[MACE-MPA-0 (machine-learned potential)] Ge₄BiSb₃Te₁₀ (space group Pm, no. 6): cell volume (Z = 1) = 590.0 Å³, volume per atom = 32.78 Å³
[DFT (PBEsol)] BaTiN₂ (space group P4/nmm, no. 129): unit-cell volume (Z = 2) = 124.4 Å³, volume per atom = 15.55 Å³